Simulation summary

## Pd3P2S8 (P-3m1), mobile holes (h⁺)
HSE06 + SOC results
highest power factor over relaxation time (with a coefficient of at least 100 microvolt per K, 300 K): 8.2 ×10¹⁰ W/(m K² s)

## tetragonal Ti3Bi4O12, conduction electrons
r²SCAN + SOC results
highest power factor over relaxation time (300 K): 4.5 ×10¹⁰ W/(m K² s)
highest power factor over relaxation time (600 K): 16 ×10¹⁰ W/(m K² s)
highest power factor over relaxation time (900 K): 29 ×10¹⁰ W/(m K² s)

## SrOHI (Pnma), mobile holes (h⁺)
r²SCAN + SOC results
highest power factor over relaxation time (300 K): 18 ×10¹⁰ W/(m K² s)
highest power factor over relaxation time (600 K): 31 ×10¹⁰ W/(m K² s)
highest power factor over relaxation time (900 K): 41 ×10¹⁰ W/(m K² s)

## ZnSO4·H2O (C2/c), mobile holes (h⁺)
HSE06 + SOC results
highest power factor over relaxation time (300 K): 9.2 ×10¹⁰ W/(m K² s)
highest power factor over relaxation time (600 K): 19 ×10¹⁰ W/(m K² s)
highest power factor over relaxation time (900 K): 23 ×10¹⁰ W/(m K² s)

## Nd4Cu2O7 (C2/m), electrons
HSE06 results
highest power factor over relaxation time (300 K): 8.9 ×10¹⁰ W/(m K² s)
highest power factor over relaxation time (600 K): 23 ×10¹⁰ W/(m K² s)
highest power factor over relaxation time (900 K): 40 ×10¹⁰ W/(m K² s)

## Rb2Si4O9 (P63/m), conduction electrons
HSE06 + SOC results
highest power factor over relaxation time (300 K): 2.8 ×10¹⁰ W/(m K² s)
highest power factor over relaxation time (600 K): 7.5 ×10¹⁰ W/(m K² s)
highest power factor over relaxation time (900 K): 14 ×10¹⁰ W/(m K² s)

## SrBr2·H2O (Pnma), conduction electrons
r²SCAN + SOC results
highest power factor over relaxation time (with a coefficient of at least 100 microvolt per K, 300 K): 2.4 ×10¹⁰ W/(m K² s)
highest power factor over relaxation time (with a coefficient of at least 100 microvolt per K, 600 K): 6.6 ×10¹⁰ W/(m K² s)
highest power factor over relaxation time (with a coefficient of at least 100 microvolt per K, 900 K): 16 ×10¹⁰ W/(m K² s)

## GeB3 (Imma), electrons
HSE06 + SOC results
highest power factor over relaxation time (300 K): 9.7 ×10¹⁰ W/(m K² s)
highest power factor over relaxation time (600 K): 21 ×10¹⁰ W/(m K² s)
highest power factor over relaxation time (900 K): 31 ×10¹⁰ W/(m K² s)

## USb2O6 (C2/m), conduction electrons
HSE06 + SOC results
remark: The electrons are so heavy that they may hop rather than move in bands, which the calculation assumes
highest power factor over relaxation time (300 K): 6.8 ×10¹⁰ W/(m K² s)
highest power factor over relaxation time (600 K): 4.5 ×10¹⁰ W/(m K² s)
highest power factor over relaxation time (900 K): 3.6 ×10¹⁰ W/(m K² s)

## Cd5TeS4 (R3m), mobile holes (h⁺)
r²SCAN + SOC results
remark: The undoped crystal's own electrons and holes change the coefficient by 10 μV/K or more up to 10¹⁹ per cm³ at 300 K, up to 10¹⁹ at 600 K and up to 10²⁰ at 900 K, and the second set's often at heavier doping and lower temperature too. Those values, of which some even have their sign reversed, hang on the gap, and on giving electrons and holes the same relaxation time. r2SCAN can close a real gap. HSE06 gives these bands a gap of 0.31 eV
highest power factor over relaxation time (300 K): 2.1 ×10¹⁰ W/(m K² s)
highest power factor over relaxation time (600 K): 3.2 ×10¹⁰ W/(m K² s)
highest power factor over relaxation time (900 K): 6.1 ×10¹⁰ W/(m K² s)

## Hg4TeSe2S (I-42m), mobile holes (h⁺)
r²SCAN + SOC results
remark: The undoped crystal's own electrons and holes change the coefficient by 10 μV/K or more up to 10¹⁹ per cm³ at 300 K, up to 10²⁰ at 600 K and up to 10²⁰ at 900 K, and the second set's often at heavier doping and lower temperature too. Those values, of which some even have their sign reversed, hang on the gap, and on giving electrons and holes the same relaxation time. r2SCAN usually makes a gap too narrow. HSE06 gives these bands a gap of 0.03 eV
highest power factor over relaxation time (300 K): 7.5 ×10¹⁰ W/(m K² s)
highest power factor over relaxation time (600 K): 25 ×10¹⁰ W/(m K² s)
highest power factor over relaxation time (900 K): 47 ×10¹⁰ W/(m K² s)

## TiTeSe4 (Imma), mobile holes (h⁺)
HSE06 + SOC results
highest power factor over relaxation time (300 K): 4.9 ×10¹⁰ W/(m K² s)
highest power factor over relaxation time (600 K): 15 ×10¹⁰ W/(m K² s)
highest power factor over relaxation time (900 K): 26 ×10¹⁰ W/(m K² s)

## BeZn2MgO4 (I-42m), mobile holes (h⁺)
HSE06 + SOC results
highest power factor over relaxation time (300 K): 13 ×10¹⁰ W/(m K² s)
highest power factor over relaxation time (600 K): 42 ×10¹⁰ W/(m K² s)
highest power factor over relaxation time (900 K): 62 ×10¹⁰ W/(m K² s)

## α-ZrNI (Pmmn), holes
r²SCAN + SOC results
highest power factor over relaxation time (300 K): 20 ×10¹⁰ W/(m K² s)
highest power factor over relaxation time (600 K): 53 ×10¹⁰ W/(m K² s)
highest power factor over relaxation time (900 K): 83 ×10¹⁰ W/(m K² s)

## SnHPO3 (Cc), conduction electrons
r²SCAN + SOC results
highest power factor over relaxation time (300 K): 16 ×10¹⁰ W/(m K² s)
highest power factor over relaxation time (600 K): 37 ×10¹⁰ W/(m K² s)
highest power factor over relaxation time (900 K): 52 ×10¹⁰ W/(m K² s)

## Ti3SrBa2O9 (Cmm2), conduction electrons
r²SCAN + SOC results
highest power factor over relaxation time (300 K): 9.8 ×10¹⁰ W/(m K² s)
highest power factor over relaxation time (600 K): 24 ×10¹⁰ W/(m K² s)

## marcasite-type RuP2 (Pnnm), holes
HSE06 + SOC results
highest power factor over relaxation time (with a coefficient of at least 100 microvolt per K, 600 K): 49 ×10¹⁰ W/(m K² s)

## SrTe2 (I4/mcm), conduction electrons
HSE06 + SOC results
highest power factor over relaxation time (with a coefficient of at least 100 microvolt per K, 300 K): 45 ×10¹⁰ W/(m K² s)

## AlCsBr4 (Pnma), conduction electrons
HSE06 + SOC results
highest power factor over relaxation time (300 K): 2.5 ×10¹⁰ W/(m K² s)
highest power factor over relaxation time (600 K): 6.7 ×10¹⁰ W/(m K² s)
highest power factor over relaxation time (900 K): 12 ×10¹⁰ W/(m K² s)

## SnAg2TeS2 (Imm2), conduction electrons
r²SCAN + SOC results
remark: The undoped crystal's own electrons and holes change the coefficient by 10 μV/K or more up to 10¹⁸ per cm³ at 600 K and up to 10¹⁹ at 900 K, and the second set's often at heavier doping and lower temperature too. Those values hang on the gap, and on giving electrons and holes the same relaxation time. r2SCAN usually makes a gap too narrow. HSE06 gives these bands a gap of 0.94 eV
highest power factor over relaxation time (with a coefficient of at least 100 microvolt per K, 300 K): 1.2 ×10¹⁰ W/(m K² s)
highest power factor over relaxation time (with a coefficient of at least 100 microvolt per K, 600 K): 3.9 ×10¹⁰ W/(m K² s)

## CuPt-ordered In2AsP (R3m), electrons
HSE06 + SOC results
highest power factor over relaxation time (300 K): 0.89 ×10¹⁰ W/(m K² s)
highest power factor over relaxation time (600 K): 2.4 ×10¹⁰ W/(m K² s)
highest power factor over relaxation time (900 K): 4.5 ×10¹⁰ W/(m K² s)

## GaInN2 (Pmc21), conduction electrons
HSE06 + SOC results
highest power factor over relaxation time (300 K): 1.5 ×10¹⁰ W/(m K² s)
highest power factor over relaxation time (600 K): 4.1 ×10¹⁰ W/(m K² s)
highest power factor over relaxation time (900 K): 7.3 ×10¹⁰ W/(m K² s)

## Cu2TiTe3 (C2/m), holes
r²SCAN + SOC results
remark: The undoped crystal's own electrons and holes change the coefficient by 10 μV/K or more up to 10²⁰ per cm³ at 300 K, up to 10²⁰ at 600 K and up to 10²⁰ at 900 K, and the second set's often at heavier doping and lower temperature too. Those values hang on the overlap, and on giving electrons and holes the same relaxation time. r2SCAN can close a real gap
highest power factor over relaxation time (with a coefficient of at least 100 microvolt per K, 900 K): 18 ×10¹⁰ W/(m K² s)

## defect chalcopyrite In2HgSe4, mobile holes (h⁺)
HSE06 + SOC results
highest power factor over relaxation time (300 K): 7.7 ×10¹⁰ W/(m K² s)
highest power factor over relaxation time (600 K): 26 ×10¹⁰ W/(m K² s)
highest power factor over relaxation time (900 K): 46 ×10¹⁰ W/(m K² s)

## Au2SrBa4O8 (I4/mmm), mobile holes (h⁺)
HSE06 + SOC results
highest power factor over relaxation time (with a coefficient of at least 100 microvolt per K, 300 K): 10 ×10¹⁰ W/(m K² s)

## Bi2ErO4Br (P4/mmm), mobile holes (h⁺)
HSE06 results
highest power factor over relaxation time (300 K): 12 ×10¹⁰ W/(m K² s)
highest power factor over relaxation time (600 K): 35 ×10¹⁰ W/(m K² s)
highest power factor over relaxation time (900 K): 55 ×10¹⁰ W/(m K² s)

## ferroelectric Sn2P2S6, conduction electrons
r²SCAN + SOC results
highest power factor over relaxation time (300 K): 8.2 ×10¹⁰ W/(m K² s)
highest power factor over relaxation time (600 K): 18 ×10¹⁰ W/(m K² s)
highest power factor over relaxation time (900 K): 24 ×10¹⁰ W/(m K² s)

## CaBa3Se4 (Cmmm), mobile holes (h⁺)
r²SCAN + SOC results
highest power factor over relaxation time (with a coefficient of at least 100 microvolt per K, 300 K): 9.3 ×10¹⁰ W/(m K² s)

## SnRb4O4 (P-1), mobile holes (h⁺)
HSE06 + SOC results
remark: The holes are so heavy that they may hop rather than move in bands, which the calculation assumes
highest power factor over relaxation time (300 K): 4.9 ×10¹⁰ W/(m K² s)

## CsAlCl4 (Pnma), holes
r²SCAN + SOC results
remark: The holes are so heavy that they may hop rather than move in bands, which the calculation assumes
highest power factor over relaxation time (300 K): 7.4 ×10¹⁰ W/(m K² s)
highest power factor over relaxation time (600 K): 8.5 ×10¹⁰ W/(m K² s)
highest power factor over relaxation time (900 K): 8.9 ×10¹⁰ W/(m K² s)

## Sr4Ta2O9 (P63/m), holes
r²SCAN + SOC results
remark: The holes are so heavy that they may hop rather than move in bands, which the calculation assumes
highest power factor over relaxation time (300 K): 8.8 ×10¹⁰ W/(m K² s)
highest power factor over relaxation time (600 K): 8.1 ×10¹⁰ W/(m K² s)
highest power factor over relaxation time (900 K): 7.8 ×10¹⁰ W/(m K² s)

## Zn3MgSe4 (I-42m), conduction electrons
r²SCAN + SOC results
highest power factor over relaxation time (300 K): 1.6 ×10¹⁰ W/(m K² s)
highest power factor over relaxation time (600 K): 4.3 ×10¹⁰ W/(m K² s)
highest power factor over relaxation time (900 K): 7.6 ×10¹⁰ W/(m K² s)